With DFT-r2SCAN, we obtain for Ag2Cu2In [R-3m] a volume of the unit cell (hexagonal axes) of 247.2 Å³, a number of atoms in the cell of 15 and a volume per atom of 16.48 Å³.